compound; space group; system; theory; remark; surface energy γ [J m-2]
Rh₃Te₂ (1 1 0); #63; half a layer of Te termination above Te; r2SCAN; -; 0.67
D019 Fe3Ge; P63/mmc; (21-30) surface; r2SCAN; -; 1.70
CaAl2Si2-type BaMg₂As₂ (0001); -; Mg termination above As; r2SCAN+rVV10; -; 0.83
Nb2MoCN2; Amm2; (001) surface; r2SCAN; -; 2.58
ZrTe (2 1 1); #109; -; r2SCAN; -; 1.11
YRh₃ (10-10); #166; -; r2SCAN; -; 2.00
Zr₂Ru₅Si₃ (0 4 1); #36; -; r2SCAN; -; 2.28
Mg₂ZrO₄ (1 1 0); #74; -; r2SCAN; -; 1.31
Sr3Al10Si2; I4/mmm; (118) surface; r2SCAN; -; 0.79
CuZn3Ga; Cmcm; (100) surface, 6.4 Å film; HSE06; doubtful: it includes the strain energy of another functional's geometry; 0.79
YAuSi; P63mc; (11-20) surface, 8.5 Å film; HSE06; doubtful: it includes the strain energy of another functional's geometry; 1.44
TaRu₃ (1 1 1); #221; -; r2SCAN; -; 2.50
Nb₅Ga₃ (1 0 1); #140; 6.8 Å film; HSE06; doubtful: it includes the strain energy of another functional's geometry; 2.34
YO; R-3m; (10-11) surface; r2SCAN+rVV10; -; 1.25
Al₅Si₁₈C₂₀PN₄ (0 0 1); #1; -; r2SCAN; may be polar; 3.45
GeC₂Br₂ (0001); #164; -; r2SCAN+D4; -; 0.07